[DFT-r2SCAN] Ag2CuSiS4 in I-4, No. 82: mean Bader basin volume (Ag) = 20.9 Å³, mean Bader basin volume (Cu) = 13.4 Å³, mean Bader basin volume (Si) = 6.0 Å³, mean Bader basin volume (S) = 25.0 Å³
[r2SCAN+rVV10] TiTaSe4 in P2/m: mean Bader basin volume (Ti) = 9.6 Å³, mean Bader basin volume (Ta) = 13.3 Å³, mean Bader basin volume (Se) = 28.3 Å³